First-principles data

Ga6Te7I4 (space group Imm2) by r²SCAN => conventional cell volume (34 atoms) 1567 Å³
CaLa2TaSb5 (space group Cmcm, No. 63) by r²SCAN => conventional cell volume (Z = 4) 999.4 Å³